DFT results

When hcp Ag (P63/mmc) is calculated with DFT-PBEsol, the conventional cell volume (2 atoms) is 33.29 Å³. We ran DFT (LDA) on rhombohedral Cu1 O3 Sn1 (R-3) and found that its conventional cell volume (hexagonal axes, Z = 6) is 327.5 Å³.